Calculations on CaTaNi10 [Pmmm, #47] with r²SCAN + SOC yield a bound on the energy product of 15 kJ/m³ and a spin magnetisation of 0.28 T.